1. C7H9N3O4 (P-1, No. 2): r2SCAN+rVV10 distance to the next valence band 0.04 eV
2. RbKMgCl4 (I4mm): r2SCAN+rVV10 distance to the next valence band 0.00 eV
3. YTa3Se6 (P6_322, No. 182): DFT-r2SCAN distance to the next valence band 0.01 eV
4. Ba7Pd(BO3)6 (R-3, No. 148): DFT-r2SCAN distance to the next valence band 0.00 eV
5. W2MoSe2S4 (P3m1): r2SCAN+rVV10 distance to the next valence band 0.20 eV
6. BaRe2O8·H2O (P-1, No. 2): DFT-r2SCAN distance to the next valence band 0.00 eV
7. Rb4KCuSb2 (R-3m, No. 166): r2SCAN+rVV10 distance to the next valence band 0.01 eV
8. CsNa3U4Mo2O20 (P-1): DFT-r2SCAN distance to the next valence band 0.19 eV